compound & symmetry & method & result \\
\hline
Sn2AlTaO6 & #123 & PBE & conventional cell volume (10 atoms) 123.5 Å³ \\
LiAlH4 & #14 & PBE0 & conventional cell volume 101.2 Å³; number of formula units Z 2; volume per atom 8.430 Å³ \\
CrAs & #194 & r2SCAN & conventional cell volume (4 atoms) 66.84 Å³ \\
Y2ZrN3 & #139 & N12 & conventional cell volume 158.5 Å³; number of atoms in the cell 12 \\
RbBrF & #139 & TM & conventional cell volume (Z = 4) 310.8 Å³ \\
ZnS & #186 & Stillinger-Weber (force field) & conventional cell volume 632.0 Å³; number of atoms in the cell 32 \\
NaSrTiBiO6 & #216 & WC & conventional cell volume 516.4 Å³; number of formula units Z 4 \\
mitrofanovite Pt3Te4 & - & rev-vdW-DF2 & conventional cell volume (hexagonal axes, 21 atoms) 501.5 Å³ \\
AlBP2 & #160 & PET-OMAD-S (machine-learned potential) & conventional cell volume (hexagonal axes) 189.3 Å³; number of formula units Z 3; volume per atom 15.78 Å³ \\
cubic Laves phase CaPd2 & - & PBEsol & conventional cell volume 440.7 Å³; number of atoms in the cell 24; volume per atom 18.36 Å³ \\
NaTi2Mn6O13 & R-3 & PBE+U & conventional cell volume (hexagonal axes, Z = 3) 771.5 Å³ \\
Zr6AgIn & #200 & LDA & conventional cell volume 163.7 Å³; number of atoms in the cell 8; volume per atom 20.46 Å³ \\
PtNi2Cu2Al5 & #99 & PBEsol & conventional cell volume 127.0 Å³; number of formula units Z 1; volume per atom 12.70 Å³ \\
MgCdZn2O4 & #6 & r2SCAN & conventional cell volume 103.2 Å³; number of formula units Z 1 \\
cubic perovskite RbMnF3 & Pm-3m & LDA & conventional cell volume (5 atoms) 70.88 Å³ \\
In2GaSb3 & #119 & PET-OMAD-S (machine-learned potential) & conventional cell volume (Z = 2) 390.1 Å³ \\
CdHg2ZnS4 & #40 & HSE06 & conventional cell volume 778.1 Å³; number of formula units Z 4 \\
HfNb3Rh12 & #229 & r2SCAN & conventional cell volume (Z = 2) 467.1 Å³ \\
CuPt4 & I4/m & LDA & conventional cell volume 141.7 Å³; number of atoms in the cell 10 \\
MgZrNi2 & P4/mmm & r2SCAN & conventional cell volume 60.18 Å³; number of formula units Z 1 \\
Ba2SrIn2 & P-3m1 & MACE-MPA-0 (machine-learned potential) & conventional cell volume 217.8 Å³; number of atoms in the cell 5 \\
PbCu2O2 & #15 & PBE & conventional cell volume (Z = 4) 315.4 Å³ \\
RbGa3Cl8 & C2/m & r2SCAN+rVV10 & conventional cell volume (24 atoms) 715.9 Å³ \\
FeNiPt2 & #123 & PET-OMat-S (machine-learned potential) & conventional cell volume 52.79 Å³; number of atoms in the cell 4 \\
Cs2MnCuI6 & P-3m1 & PBE & conventional cell volume 402.6 Å³; number of atoms in the cell 10; volume per atom 40.26 Å³ \\
NaAsTe2 & I41md & r2SCAN & conventional cell volume (32 atoms) 939.2 Å³ \\
Fr6Te2SeS & P3 & r2SCAN+rVV10 & conventional cell volume 483.4 Å³; number of formula units Z 1; volume per atom 48.34 Å³ \\
LaScH6 & R-3m & PET-OMat-S (machine-learned potential) & conventional cell volume (hexagonal axes) 213.5 Å³; number of atoms in the cell 24 \\
Zr2NbCN2 & #164 & revTPSS & conventional cell volume (6 atoms) 71.05 Å³; volume per atom 11.84 Å³ \\
NaCl-type RbBr & - & PBEsol, at 300 K with vibrations, on the crystal relaxed again in that & conventional cell volume (Z = 4) 332.6 Å³ \\
PdCu & R-3m & SevenNet-0 (machine-learned potential) & conventional cell volume (hexagonal axes) 82.27 Å³; number of atoms in the cell 6; volume per atom 13.71 Å³ \\
Ba3SrSi2S8 & #5 & r2SCAN+SOC & conventional cell volume 777.8 Å³; number of atoms in the cell 28 \\